Simulation summary

- Y2NiPtAl4 [Amm2, no. 38]: DFT (r2SCAN) hyperbolic bandwidth 0.00 eV, interband ε_2 averaged over 800–2500 nm 23
- FeSO4 [Pnma]: r2SCAN+U average spin moment m_s per Fe site including the moments it induces 4 μ_B
- InAlSnF6 [Cm], electrons: r2SCAN with spin–orbit coupling Seebeck coefficient S at T = 900 K and doping concentration 1e+18 cm⁻³ -718 uV/K, Seebeck coefficient S at T = 900 K and doping concentration 1e+19 cm⁻³ -520 uV/K, Seebeck coefficient S at T = 900 K and doping concentration 1e+20 cm⁻³ -326 uV/K, Seebeck coefficient S at T = 900 K and doping concentration 1e+21 cm⁻³ -159 uV/K
- NbAsSe5 [P21/m, no. 11], isolated sheet, layer count 2: rVV10 cleavage energy E_cl 0.5 J/m^2
- Fe5Co2Pt2Ni [P4mm, no. 99], biaxially strained by +2.4% in the (100) plane, cell otherwise fixed: DFT-PBEsol average nearest-neighbor distance 2.535 Å, shortest center-to-vertex distance in the Ni coordination polyhedron 2.507 Å, maximum distance from Ni to its first-shell neighbors 2.747 Å
- WO3 (tungstic oxide) [Pm-3m, no. 221]: HSE06@PBE calculated VBM–CBM gap 2.2 eV; vs experiment: WO3 (monoclinic): band gap = 2.6 eV (approximate value)
- H4B2O4 (hypodiboric acid) [P21/c, no. 14]: DFT (r2SCAN) calculated VBM–CBM gap 5.2 eV
- Mn2Fe(001) surface [C2/c, no. 15], top layer Mn2Fe, then Mn2Fe: DFT (r2SCAN) sphere-integrated magnetisation of the outermost manganese atoms 3.76 μ_B, sphere-integrated magnetisation of the outermost iron atoms 2.73 μ_B
- Mg3CoAl3Si2 [P-62m, no. 189]: DFT (r2SCAN) interband ε_2 averaged over 800–2500 nm 11
- SrCaTe2 [R-3m]: DFT (r2SCAN) lowest q = 0 optical phonon frequency ν_opt (minus sign if imaginary) 86.42 1/cm, isotropic average of the lattice thermal conductivity tensor at 300 K 6.052 W/mK, lattice thermal conductivity κ_⊥ (normal to c) at 300 K 5.928 W/mK, c-axis lattice thermal conductivity at 300 K 6.298 W/mK, average lattice thermal conductivity of the isotopically pure crystal at 300 K 6.258 W/mK
- Y3RhPt2Ga2Sn [Amm2, no. 38]: DFT (r2SCAN) nearest-neighbour Rh–Ga distance 2.63 Å, nearest-neighbour Rh–Sn distance 2.72 Å, nearest-neighbour Pt–Ga distance 2.79 Å, nearest-neighbour Y–Rh distance 2.85 Å, nearest-neighbour Y–Pt distance 2.89 Å
- Ag3Sc(AsO4)2 [C2/m, no. 12]: r2SCAN with spin–orbit coupling (remark: The undoped crystal's own electrons and holes change the coefficient by 10 μV/K or more up to 10¹⁸ per cm³ at 900 K, and the second set's often at heavier doping and lower temperature too. Those values hang on the gap, and on giving electrons and holes the same relaxation time. r2SCAN usually makes a gap too narrow. HSE06 gives these bands a gap of 2.61 eV; The holes are so heavy that they may hop rather than move in bands, which the calculation assumes) undoped Seebeck coefficient at 900 K -732 uV/K
- Cs6MoP4 [P63mc, no. 186]: r2SCAN+rVV10 in-plane (ab) hole effective mass 1.9 m_0, effective hole mass along the crystallographic c axis 1.2 m_0
- AlAuB4 [P6/mmm, no. 191]: HSE12s calculated VBM–CBM gap 0.0 eV
- Y2Mn3Fe [R-3m, no. 166], double counting: fixed, bands: r2scan, kelvin: 600, wavelength: 5000: r2SCAN+DMFT at 600 K with a fixed double counting E_g from paramagnetic DMFT optics 0.0 eV, 5000 nm optical reflectivity within DMFT 83 %, DMFT absorption coefficient at 5000 nm 26.4 per μm, conductivity spectral weight from 0 to 0.5 eV in DMFT, normalised to its band-theory value 90 %, solar absorptance α_s of a planar surface (DMFT) 38 %, daylight transmittance of a 10 nm film of the metal from dynamical mean-field theory 23 %
- Ge5Si11 [Cm, no. 8], Sb(Ge), at (0.87, 0, 0.06) on Wyckoff site 2a, growth optimized to form this defect: r2SCAN with HSE06 band edges defect formation energy E^f for a mid-gap Fermi level 0.72 eV
- Sc2Pt4Si3 [Cmce, no. 64]: DFT (r2SCAN) 3d-projected electron count per Sc site in the occupied bands 1.8, mean energy of the filled scandium 3d states measured from the Fermi level -2.60 eV, 5d-projected electron count per Pt site in the occupied bands 8.9, mean energy of the filled platinum 5d states measured from the Fermi level -4.52 eV, 3p-projected electron count per Si site in the occupied bands 3.0, mean energy of the filled silicon 3p states measured from the Fermi level -4.77 eV
- As0.5Bi1.5S3 [Pnma, no. 62], disordered solid solution: r2SCAN+rVV10 formation energy per atom -0.4 eV/atom
- Sn4SiGe5 [Imm2, no. 44]: DFT (r2SCAN) cell length a 4.236 Å, b-axis length 4.249 Å, lattice constant c 30.20 Å, ρ 5.292 g cm⁻³, average nearest-neighbor distance 2.565 Å, shortest center-to-vertex distance in the Si coordination polyhedron 2.484 Å
- Ca2Ga2Se2S3 [P-3m1], at 300 K: r2SCAN+rVV10 median heat-carrier MFP 54 nm, median group speed of heat-conducting phonon modes 2.4 km s⁻¹, median relaxation time of heat-carrying phonons 21 ps
- RbGdSe2 [R-3m, no. 166], for T = 600 K: r2SCAN+rVV10 100 × F_cubic/F_harmonic at classical thermal displacements 30, four-phonon percentage of the total scattering rate of heat-carrying phonons 16, coherence contribution to lattice thermal conductivity in percent 6
- CuGeNbO5 [Pca21], no spin: DFT (r2SCAN) formation energy per atom -2.0 eV/atom
- Ruddlesden–Popper SrNd2Al2O7: r2SCAN+rVV10 ρ 6.47 g cm⁻³, formation energy ΔE_cp relative to the most competing phases -8 meV per atom
- F-43m AlAs(100) covered by I-42d ZnSnP2(100), coincidence cell 2: r2SCAN+rVV10 (remark: not checked against measurements) VBM of ZnSnP2 relative to AlAs 0.26 eV, CBM of ZnSnP2 relative to AlAs -0.13 eV
- Imm2 Cu2GeTe3(010) on F-43m CuCl(110): r2SCAN+rVV10 d_min (film–substrate) 2.33 Å, dipole potential step across the interface -0.23 eV
- AlSi [P2/m]: DFT (r2SCAN) average volume per atom 18 Å^3/atom
- Co2PdPt5 [I4/mmm, no. 139]: r2SCAN+rVV10 average volume per atom 14 Å^3/atom
- CaLaAlGaSi2 [C2/m, no. 12]: AM05 (remark: doubtful: it includes the strain energy of another functional's geometry) formation energy per atom -0.5 eV/atom
- Tl4Sc3PaTe8 [R-3m, no. 166]: r2SCAN+rVV10 6s-projected electron count per Tl site in the occupied bands 1.9, mean energy of the filled thallium 6s states measured from the Fermi level -6.06 eV, 6p-projected electron count per Tl site in the occupied bands 1.1, 3d-projected electron count per Sc site in the occupied bands 1.7, mean energy of the filled scandium 3d states measured from the Fermi level -3.03 eV, 6d-projected electron count per Pa site in the occupied bands 2.6
- PdSiS3 [C2/m], Bi substituting for Pd, 1 in 6: hybrid DFT (HSE06) (remark: doubtful: a hybrid seldom loses a moment, so this one has probably kept a false state from its start) calculated maximum bandgap in the neighbourhood of the Fermi energy 1.590 eV, calculated HOMO-LUMO energy gap ΔE_HL 0.000 eV, net magnetic moment of the simulation cell (spin only) 0.000 μ_B, largest atomic spin magnetic moment 0.000 μ_B
- CrI2 (chromium diiodide) [C2/m, no. 12]: r2SCAN+U+rVV10 calculated VBM–CBM gap 1.1 eV
- LaNi [Cmcm, no. 63]: DFT (r2SCAN) Ni–Ni nearest-neighbor distance 2.69 Å, nearest-neighbour La–Ni distance 2.96 Å